r2SCAN meta-GGA run on orthorhombic yttrium aluminum oxide (Y3AlO6) in Cmc21, #36 finished: magnetic moment = 0.00 μB per formula unit
r2SCAN meta-GGA run on monoclinic Na4GaAlTa2O10 in Cc, #9 finished: net magnetic moment = 0.00 μB/formula unit
r2SCAN meta-GGA run on cubic magnesium oxide (MgO) in Pm-3m, #221 finished: net magnetic moment = 0.00 μB per formula unit
HSE06 hybrid DFT run on trigonal magnesium phosphide (Mg3P2) in P-3m1, #164 finished: total spin moment = 0.00 μB per formula unit
PW91 run on Fe5Co3Ni2 in Cmmm (remark: another spin order may be lower) finished: magnetic moment per formula unit = 18.14 μB
r2SCAN+U+rVV10 run on monoclinic potassium copper mercury chloride (KCuHgCl5) in C2/c, #15 finished: net magnetic moment = 0.00 μB per formula unit
HISS run on hexagonal iron aluminum gallium silicide (Fe6AlGaSi4) in P6/mmm, #191 (remark: another spin order may be lower) finished: total spin moment per formula unit = 12.56 μB
r2SCAN+rVV10 run on tetragonal strontium manganese zinc phosphide (SrMnZnP) in P4/nmm, #129 (remark: other calculations of this phase find no net moment) finished: magnetic moment per formula unit = 2.06 μB